Within r²SCAN+rVV10, Se4SnY2 in C2/m is found to have an rms atomic displacement of yttrium per Cartesian direction at 0 K of 0.043 Å, an rms atomic displacement of tin per Cartesian direction at 0 K of 0.048 Å and an rms atomic displacement of selenium per Cartesian direction at 0 K of 0.045 Å.